Computed values

Pt2Rh2Ni5 (C2/m, No. 12) by DFT-r2SCAN -> resistivity–mean free path product along the worst axis 9.89 ×10⁻¹⁶ Ω m², current spin polarization 35 %
Ag3CrO6 (Cmc21) by DFT-r2SCAN -> resistivity–mean free path product along the worst axis 179 ×10⁻¹⁶ Ω m², current spin polarization -97 %
Ga5Sc (Cmmm, No. 65) by DFT-r2SCAN -> resistivity–mean free path product along the worst axis 12.2 ×10⁻¹⁶ Ω m²
RuNiNb (Amm2, No. 38) by DFT-r2SCAN -> resistivity–mean free path product along the worst axis 25.0 ×10⁻¹⁶ Ω m², current spin polarization 10 %
SnPdBaSi2 (I4mm, No. 107) by DFT-r2SCAN -> resistivity–mean free path product along the worst axis 25.1 ×10⁻¹⁶ Ω m²
AuTiHf (P4/nmm, No. 129) by DFT-r2SCAN -> resistivity–mean free path product along the worst axis 24.5 ×10⁻¹⁶ Ω m²
Au2PdSr4 (Cm, No. 8) by DFT-r2SCAN -> resistivity–mean free path product along the worst axis 33.4 ×10⁻¹⁶ Ω m²
Mo3VNb4 (Pmmm, No. 47) by DFT-r2SCAN -> resistivity–mean free path product along the worst axis 13.6 ×10⁻¹⁶ Ω m²
Y7Fe4C9 (C2/m) by DFT-r2SCAN -> resistivity–mean free path product along the worst axis 215 ×10⁻¹⁶ Ω m²
Ga2PdV (P4/mmm, No. 123) by DFT-r2SCAN -> resistivity–mean free path product along the worst axis 24.3 ×10⁻¹⁶ Ω m²
Sn2AuPdLa (P21/m, No. 11) by DFT-r2SCAN -> resistivity–mean free path product along the worst axis 27.6 ×10⁻¹⁶ Ω m²
Mn2BiSrO6 (I4mm, No. 107) by r2SCAN+U -> resistivity–mean free path product along the worst axis 32.2 ×10⁻¹⁶ Ω m², current spin polarization 100 %
Li3Si9B36C (R3m) by DFT-r2SCAN -> resistivity–mean free path product along the worst axis 41.0 ×10⁻¹⁶ Ω m²
TiHf4N4 (I4/m, No. 87) by DFT-r2SCAN -> resistivity–mean free path product along the worst axis 23.9 ×10⁻¹⁶ Ω m², current spin polarization -12 %
AuSiTe (C2/m, No. 12) by r2SCAN+rVV10 -> resistivity–mean free path product along the worst axis 93.1 ×10⁻¹⁶ Ω m²
ZrMoCr (Imma) by DFT-r2SCAN -> resistivity–mean free path product along the worst axis 39.8 ×10⁻¹⁶ Ω m²
RuBrCl2 (Ama2, No. 40) by r2SCAN+rVV10 -> resistivity–mean free path product along the worst axis 115 ×10⁻¹⁶ Ω m², current spin polarization -13 %
Fe2Hf2Si2C (C2/m, No. 12) by DFT-r2SCAN -> resistivity–mean free path product along the worst axis 31.2 ×10⁻¹⁶ Ω m²
In5GaBi2 (Pbam) by r2SCAN+rVV10 -> resistivity–mean free path product along the worst axis 16.5 ×10⁻¹⁶ Ω m²
Mg3In3Ga2 (C2/m) by DFT-r2SCAN -> resistivity–mean free path product along the worst axis 12.4 ×10⁻¹⁶ Ω m²
FeCr2B2 (P4/mbm, No. 127) by DFT-r2SCAN -> resistivity–mean free path product along the worst axis 14.5 ×10⁻¹⁶ Ω m²
NaPtIn5 (P4/mmm) by DFT-r2SCAN -> resistivity–mean free path product along the worst axis 14.0 ×10⁻¹⁶ Ω m²
In3Pt2Sc2Y (Amm2, No. 38) by DFT-r2SCAN -> resistivity–mean free path product along the worst axis 26.3 ×10⁻¹⁶ Ω m²
Pt5RhV2 (Amm2, No. 38) by DFT-r2SCAN -> resistivity–mean free path product along the worst axis 14.2 ×10⁻¹⁶ Ω m², current spin polarization 49 %